## Rh₂AsSb [P2₁/c]
GGA-PBEsol results
cell volume (16 atoms): 268.5 Å³
volume per atom: 16.78 Å³